Computed values

RbGeSbBr6 (P312, No. 149)
functional: r2SCAN+rVV10
heat of formation: -0.91 eV/atom

Li2WF6 (P4_2/mnm, No. 136)
functional: r2SCAN+U
in-plane (ab) electron effective mass: 14 m_e

Rb5NbS4Cl2 (Amm2)
functional: r2SCAN+rVV10
E_above_hull: 61 meV/atom
E_coh per atom: 3.84 eV/atom
density ρ: 2.86 g/cm3

α-quartz SiO2 (P3221), C on O's site next to interstitial K
functional: hybrid DFT (HSE06)
defect magnetic moment μ in the q = +1 state: 2 μB
defect magnetic moment μ in the q = 0 state: 1 μB
defect magnetic moment μ in the q = -1 state: 0 μB

Sn4S5 (I4/m)
functional: r2SCAN+rVV10
average volume per atom: 24.0 Å^3/atom

Sb3GaS3Se3 (R3)
functional: DFT (PBEsol)
average electron effective mass: 0.62 m_e

1T-zirconium disulphide, nitrogen replacing sulfur
functional: hybrid DFT (HSE06)
remark: further charges may be stable
transition level ε(−1/+1) measured from the VBM: 0.06 eV
transition level ε(−1/+1) measured down from the CBM: 1.62 eV

ordered ZnSn0.5Si0.5N2 (Pmn2_1, No. 31)
functional: r2SCAN+rVV10
incompressibility: 186 GPa

BaEu2(PO4)2 (R-3m, No. 166)
functional: DFT (r2SCAN)
electron effective mass m_n* (density of states): 2.2 m_e
effective density of states in the conduction band at 300 K: 8.3e+19 cm⁻³
gap to the next-higher conduction band in the same spin channel: 0.00 eV
E_CBM(opposite spin) − E_CBM: 0.81 eV
m_h* (DOS): 30 m_e
N_v at 300 K: 4.2e+21 cm⁻³

CsRb2InBr3Cl (Pm, No. 6), +1.6% biaxial strain in the (001) plane
functional: DFT (r2SCAN)
lowest zone-centre optic mode frequency (negative when imaginary): -26.04 cm-1
average high-frequency dielectric constant: 2.825
n_∞ (orientational average): 1.681

CsAgSe4 (P212121)
functional: r2SCAN+rVV10 shifted to the HSE06 gap
index of refraction for a-polarized light (589 nm): 3.46
n (E ∥ b, λ = 589 nm): 3.18
c-axis refractive index at 589 nm: 2.86

Pt3Se4 (Fd-3m, No. 227)
functional: DFT (r2SCAN)
shear elastic modulus: 32.0 GPa
elastic modulus: 88.0 GPa
Poisson's ratio: 0.38
density ρ: 10.3 g/cm3
bulk modulus: 118 GPa
A_U: 0.01

Ba2CaSb2 (Ibam)
functional: r2SCAN + spin-orbit coupling
SOC-corrected r2SCAN band gap: 0.88 eV

monoclinic gallium sesquioxide, fluorine replacing oxygen next to lithium replacing gallium
functional: hybrid DFT (HSE06)
binding energy E_b for F_O (q = +1) + Li_Ga (q = +1) → (F_O–Li_Ga) (q = +2) (positive means attraction): 0.33 eV
binding energy E_b for F_O (q = +1) + Li_Ga (q = 0) → (F_O–Li_Ga) (q = +1) (positive means attraction): 1.08 eV
binding energy E_b for F_O (q = +1) + Li_Ga (q = -1) → (F_O–Li_Ga) (q = 0) (positive means attraction): 1.37 eV
binding energy E_b for F_O (q = +1) + Li_Ga (q = -2) → (F_O–Li_Ga) (q = -1) (positive means attraction): 1.65 eV

tungsten(IV) selenide (P6_3/mmc, No. 194), interstitial titanium (Ti_i) diffusion, bulk 2H, singly positive, unpaired electrons: 3
functional: DFT (r2SCAN)
migration barrier in the (0 0 1) plane: 0.83 eV

Sc2Zr4Sn3C3 (C2/c, No. 15)
functional: DFT (r2SCAN)
number of electrons in occupied 3d states per Sc atom: 1.8
barycentre of the filled part of the Sc 3d band referenced to the Fermi energy: -2.24 eV
number of electrons in occupied 4d states per Zr atom: 2.9
number of electrons in occupied 5s states per Sn atom: 1.5
barycentre of the filled part of the Sn 5s band referenced to the Fermi energy: -7.42 eV
number of electrons in occupied 5p states per Sn atom: 2.8

Mg2Pd3Cu (P-3m1, No. 164)
functional: DFT (r2SCAN)
ε′(633 nm): -9.8
imaginary part of the dielectric constant at a wavelength of 633 nm: 13

AgAu4Zn7 (P-1, No. 2)
functional: DFT (r2SCAN)
minimum Ag–Zn interatomic distance: 2.54 Å
Zn–Zn nearest-neighbor distance: 2.54 Å
minimum Au–Zn interatomic distance: 2.62 Å

Zr6MnS2 (P-62m, No. 189)
functional: DFT (r2SCAN)
ρλ along the worst axis: 38.0 ×10⁻¹⁶ Ω m²

Ti3InO (Pm-3m, No. 221)
functional: DFT (r2SCAN)
magnetic moment: 0.62 μB per atom

C5H2N4 (Pca2_1, No. 29)
functional: r2SCAN+rVV10
avg. Bader charge (C): 0.80 e
avg. Bader charge (H): 0.53 e
avg. Bader charge (N): -1.27 e

RuIrO4 (Pmn21), +2.4% biaxial strain in the (001) plane, other dimensions held
functional: DFT (PBEsol)
electronic DOS in a window of about ±0.4 eV centered on the Fermi energy: 0.556 states/eV per atom
strain-induced change in total energy: 23.71 meV/atom
average in-plane normal stress (+ tensile, − compressive): 14.85 GPa

SrPtTeO6 (P312, No. 149)
functional: DFT (r2SCAN)
remark: signs depend on the cell's orientation
ionic Pockels tensor component r22^ion: 0.00 pm/V
ionic Pockels tensor component r41^ion: -0.07 pm/V

Fe5Sn (C2/m, No. 12)
functional: DFT (r2SCAN)
magnetic moment: 2.17 μB per atom

BiMn(AsO4)2 (I-4m2, No. 119)
functional: r2SCAN+U
remark: metallic, and in good metals electrons carry most of the heat
Pugh's ductility index (B/G): 2.68
longitudinal acoustic velocity: 5.48 km/s
transverse wave speed c_T: 2.74 km/s
mean sound speed: 3.07 km/s
characteristic Debye temperature Θ: 392 K
minimal lattice thermal conductivity (k_min): 1.1 W m⁻¹ K⁻¹

ScCo2Al (P4/mmm, No. 123)
functional: DFT (r2SCAN)
remark: The state that began with all its spins parallel has moments of quite other sizes, and lies 21 meV per spin above this order in r2SCAN, which is far less than in the model. So its spins don't follow the model, and none of these values can be relied on
antiferromagnetic transition temperature: 412 K
mean-field critical temperature: 482 K
asymptotic Curie temperature: 32 K

SrBi2O6 (P-31m, No. 162)
functional: DFT (r2SCAN)
phonon frequency ω of the mode with the highest Raman intensity: 577 cm-1
percentage of the total Raman spectral area in the strongest line: 82
Raman efficiency of the strongest peak: 910 ×10⁻⁹ per cm per sr
Raman efficiency (total): 1100 ×10⁻⁹ per cm per sr
average electronic contribution to the dielectric constant: 4.05

Ag2ZrS3 (C2/m, No. 12)
functional: DFT (r2SCAN)
electron effective mass m_n* (density of states): 2.1 m_e
effective density of states in the conduction band at 300 K: 7.6e+19 cm⁻³
gap to the next-higher conduction band: 0.24 eV
effective mass (holes): 1.8 m_e
m_h* (DOS): 4.0 m_e
N_v at 300 K: 2e+20 cm⁻³

K3Li2PtF9 (P-3m1, No. 164)
functional: DFT (r2SCAN)
mean K Bader volume: 18.2 Å³
mean Li Bader volume: 3.1 Å³
mean Pt Bader volume: 11.9 Å³
mean F Bader volume: 14.6 Å³

BaMg2Ga2 (I4/mmm, No. 139)
functional: DFT (r2SCAN)
electronic density of states at the Fermi level N(E_F): 0.43 per eV per atom

Tl2ThU3O12 (R-3m, No. 166)
functional: DFT (r2SCAN)
average electron effective mass: 19.00 m_e

AgCd2GaSe4 (I-42m, No. 121)
functional: PET-OMat-S+D3(BJ) (machine-learned potential)
lowest zone-centre optic mode frequency (negative when imaginary): 27.80 cm-1